Simulation summary

monoclinic GeMo<sub>2</sub>O<sub>7</sub> (P2<sub>1</sub>/c) by r2SCAN+rVV10 -> cell volume V (Z = 4) 426.4 Å³, volume per atom 10.66 Å³
monoclinic Li<sub>2</sub>PbGeS<sub>3</sub>Se (Cm) by PET-MAD-S 1.6 (machine-learned potential) -> volume of the unit cell 349.4 Å³, number of formula units Z 2, volume per atom 21.84 Å³
triclinic AgV<sub>2</sub>(P<sub>2</sub>O<sub>7</sub>)<sub>2</sub> (P-1) by DFT-r2SCAN -> volume of the conventional unit cell 255.6 Å³, number of formula units Z 1, volume per atom 12.17 Å³
rhombohedral Ru<sub>3</sub>Te<sub>4</sub> (R-3m) by rev-vdW-DF2 -> unit cell volume (hexagonal axes, Z = 3) 487.4 Å³